Calculated properties

According to vdW-DF3-opt2, Y2ScGaN4 [Pmmm] (lattice parameters set to Y2ScInN4 values) (remark: without LO-TO splitting) has a top zone-centre optical mode of 589 cm-1.

According to r2SCAN meta-GGA, Ce5Si3 [I4/mcm] has a volumetric mass density of 6.52 g cm⁻³. In experiments on it, the density is 6.079 g/cm³ (X-ray).

According to HSE06 hybrid DFT, a complex of a substitutional F impurity at the O site and H at an interstitial site in alpha-quartz SiO2 [P3_221] has an Eb for EF at the VBM (energy cost of separating the pair) of -0.65 eV, an Eb for EF at midgap (energy cost of separating the pair) of 1.18 eV and an Eb for EF at the CBM (energy cost of separating the pair) of -0.55 eV.

At the r2SCAN meta-GGA level, CeSn3 [Pm-3m] shows a spin magnetic moment μS on the cerium atom of 0.98 Bohr magnetons.

According to r²SCAN+U, Mo4Tc6O27 [P-3m1] has a largest atom-resolved magnetic moment of 0.53 Bohr magnetons, a μ_0M_s of 0.05 T, an absolute value of the spin polarization at EF of 4 % and a min(E_non-FM) − EFM of -19 meV per magnetic atom.

At the r2SCAN meta-GGA level, neutral S on the Se site (site 2 of 2) in Pb5S2Se2Te [Cm] (30-atom supercell) shows an average outward relaxation of the first-neighbor shell around the defect of -0.053 Å and a maximum change in position of a host atom of 0.069 Å.

According to r2SCAN meta-GGA, Ca3YIn2 [Pmc21] has a shear modulus of 22.3 GPa, a Young's modulus of 55.5 GPa, a Poisson ratio of 0.25, a volumetric mass density of 3.93 g cm⁻³, a modulus of hydrostatic compression of 36.0 GPa and a universal anisotropic index of 0.35.

At the r2SCAN meta-GGA level, CaNiIrGe2 [I-4m2] shows a nickel site moment of 0.36 Bohr magnetons and an iridium site moment of 0.12 Bohr magnetons.

At the r2SCAN meta-GGA level, AgCuSe [Pnma] shows a distance to the convex hull of 27 meV/atom, an E_coh per atom of 3.22 eV per atom and a volumetric mass density of 7.22 g cm⁻³. When AgCuSe (eucairite) is measured, the density is 7.91 g/cm³ (X-ray density from cell).

According to r²SCAN+rVV10, the 119Sn Mössbauer spectrum of Sn6P2TeSe3 [C2/m] has a ⟨δ⟩ relative to CaSnO3 or SnO2 of 3.17 mm/s.

At the r²SCAN+U level, Na2Ni(SeO4)2·2H2O [P-1] (remark: without LO-TO splitting) shows a top zone-centre optical mode of 3408 cm-1.

At the r2SCAN meta-GGA level, BaNiGa [P2_13] shows a reflectance at 450 nm of 46 %, a reflectance at 550 nm of 52 %, a reflectance at 633 nm of 54 % and a reflectance at 650 nm of 54 %.

At the HSE06+D3 level, a 2D sheet of ZrTeS4 [C2/m] (1 monolayer) shows an E_vac − E_VBM of 6.3 eV.

At the r2SCAN meta-GGA level, La2Mg4CoPt [Amm2] shows a DOS at the Fermi level of 0.52 per eV per atom.

At the r2SCAN meta-GGA level, Sr2SnN2 [Cmce] (T = 600 K) (remark: metallic, and in good metals electrons carry most of the heat; the lattice part leaves out scattering by electrons, so may be too high) shows a κL ∥ a (within one 100 nm grain) of 1.7 W/mK, a b-axis lattice thermal conductivity of a single 100 nm grain of 1.4 W/mK and a single-grain lattice thermal conductivity κl (c axis, 100 nm grain) of 1.3 W/mK.

According to r²SCAN+rVV10, V2MoTe6 [C2/m] has a Drude plasma energy ħΩ_p of 1.13 eV, a root mean square (RMS) electron velocity on the Fermi surface of 2.08 ×10⁵ m/s, a product of resistivity and mean free path of 91.7 ×10⁻¹⁶ Ω m², a min. plasma freq. of 0.92 eV, a ħω_p (max) of 1.34 eV and a resistivity scaling figure of merit ρλ for the best axis of 69.1 ×10⁻¹⁶ Ω m².

According to HLE17, Sb2S3 [P2_1/c] (+0.8% biaxial strain parallel to (010)) has a theoretical direct gap Eg,dir of 2.087 eV. Experimentally, unstrained Sb2S3 (Pnma) has a smallest direct gap of 1.72 eV (single crystal, optical absorption).

According to HSE06+BSE, ilmenite-type LiNbO3 [R-3] (-1% biaxial strain parallel to (11-20)) has an exciton binding energy (lowest direct state) of 0.954 eV, an excitation energy of the lowest-lying bright excitonic state of 4.616 eV and a n at 589 nm including e–h interaction of 2.207. Experimentally, unstrained LiNbO3 (R3c) has a refractive index of 2.2 (at 1060 nm, 298 K).

According to r2SCAN meta-GGA, ZrTi2Pt9 [P4/mmm] has a bulk modulus B of 253 GPa.

According to r²SCAN+rVV10, La4SnAs2S [P2/m] has a volume-specific absorption cross-section σ_abs/V of a small sphere in H₂O (400–700 nm) of 14 μm²/μm³ and a volume-specific absorption cross-section σ_abs/V of a small sphere in H₂O (700–1350 nm) of 8.3 μm²/μm³.

According to PET-OMat-S+D3(BJ) (machine-learned potential), SrAlSnH [P3m1] has a bulk modulus B of 44 GPa.

According to r2SCAN meta-GGA, a (111)-oriented surface of Fe5Pt [Cmmm] has an electron work function of 4.1 eV.

According to r²SCAN+rVV10, a (001)-oriented surface of ottemannite Sn2S3 [Pnma] (top layer S, then Sn) has an average surface stress (fxx + fyy)/2 (positive in tension) of 0.2 N/m.

At the DFT (PBEsol) level, Sc2GeTe [R-3m] shows a Debye temperature from elastic constants of 327.5 K.